Calculated properties

## Ir1 Pt2 (I4/mmm, #139)
DFT-PBEsol results
cell volume V (6 atoms): 88.31 Å³